Calculated properties

With r2SCAN+rVV10, we obtain for GeNTe (No. 12) a modulus of rigidity of 11.7 GPa, a Young's modulus (Y) of 28.5 GPa, a Poisson ratio of 0.22, a density of 4.38 g/cm^3, a modulus of hydrostatic compression of 11.6 GPa and a universal elastic anisotropy (AU) of 24.